Calculated properties

According to r2SCAN with HSE06 band edges, a H interstitial defect in CaGa₂As₂ (No. 166) (in the growth that favours it most) has an energy of defect formation with the Fermi level at the gap centre of 1.30 eV.